DFT results

We ran r2SCAN+rVV10 on I6 In1 Y1 [#5] and found that its unit cell volume (Z = 2) is 655.2 Å³.

We ran DFT-r2SCAN on La3 Pd4 Sn4 [#71] and found that its volume of the conventional unit cell is 514.6 Å³ and its number of formula units Z is 2.

When molybdenum pentoxide (Mo2O5) [#15] is calculated with r2SCAN+U, the unit cell volume is 325.4 Å³ and the number of atoms in the cell is 28.

When C2 Ge1 Mo4 Zn1 [#187] is calculated with TM, the unit cell volume is 104.7 Å³ and the number of formula units Z is 1.

When In2GaBP4 [Pmm2] is calculated with DFT-r2SCAN, the conventional cell volume is 162.7 Å³ and the number of atoms in the cell is 8.

When boron arsenide (BAs) [#186] is calculated with r2SCAN+rVV10, the volume of the unit cell is 163.1 Å³ and the number of formula units Z is 6.

We ran DFT-r2SCAN on Ga2 La1 Mg1 Pd4 [#166] and found that its cell volume (hexagonal axes) is 428.4 Å³ and its number of formula units Z is 3.

We ran PET-OMAD-S (machine-learned potential) on zinc blende indium phosphide and found that its conventional cell volume is 203.4 Å³ and its number of atoms in the cell is 8.

When Ag32 Hf1 Y31 [#229] is calculated with DFT-r2SCAN, the unit cell volume (128 atoms) is 3030 Å³.

When Gd3 La1 O36 Ta12 [#8] is calculated with DFT-r2SCAN, the unit cell volume (104 atoms) is 1323 Å³.

We ran DFT-HSE06 on Gd6 O12 Te1 [#148] and found that its unit cell volume (hexagonal axes, 57 atoms) is 808.8 Å³ and its volume per atom is 14.19 Å³.

We ran DFT-r2SCAN on Co3 Ge5 Y2 [#72] and found that its unit cell volume is 644.0 Å³ and its number of formula units Z is 4.